Computed values

Task: estimate the r2SCAN+rVV10 result for orthorhombic AlGaN₂(100) on top of hexagonal MoN(112̄0) (remark: this method missed its lab check).
Answer: out-of-plane static dielectric constant of the film material (bulk value) 8.63 and electronic contribution to the film material's bulk dielectric constant along the normal 4.74

Task: estimate the r2SCAN+rVV10 result for cubic C(100) on top of face-centered cubic Pd(100) (remark: this method missed its lab check).
Answer: out-of-plane static dielectric constant of the film material (bulk value) 5.79 and electronic contribution to the film material's bulk dielectric constant along the normal 5.79

Q: What does r2SCAN+rVV10 give for Fm-3m ZrO2(110), distorted by relaxation, on P42/mnm IrO2(100) (remark: this method missed its lab check)?
A: The out-of-plane static dielectric constant of the film material (bulk value) is 37.8 and the electronic contribution to the film material's bulk dielectric constant along the normal is 5.33.

Task: estimate the r2SCAN+rVV10 result for cubic ZrO₂(110) (distorted by relaxation) on top of rutile-type RuO₂(100) (remark: this method missed its lab check).
Answer: out-of-plane static dielectric constant of the film material (bulk value) 37.8 and electronic contribution to the film material's bulk dielectric constant along the normal 5.33